Simulation summary

Fe6AlSnC2 (P4/mmm), P4/mmm order with 33% unlike pairs | r2SCAN meta-GGA | net moment 1.1 μB per atom
Y₃Ni₂MnAl₃ (P6̄2m, hexagonal), spins up-up-down | GAM | net moment 0.1 μB per atom
ordered Ba₀.₅Sr₀.₅RuO₃ (Imm2, orthorhombic), +1.5% uniaxial strain along [001] | GGA-PBEsol | net moment 0.3 μB per atom
Pb₂ZrTcO₆ (P2₁/c, monoclinic) | r2SCAN meta-GGA | net moment 0.0 μB per atom
Eu₅Cd₂Sb₅O (Cmcm, orthorhombic) | r2SCAN+rVV10 | net moment 2.6 μB per atom
SrHfPtAu2 (Pmmn) | r2SCAN meta-GGA | net moment 0.0 μB per atom
K₂Mn₃(HPO₃)₄ (R3̄m, rhombohedral) | r2SCAN+U | net moment 0.0 μB per atom
tetraboron carbide (P1̄, triclinic) | r2SCAN+rVV10 | net moment 0.0 μB per atom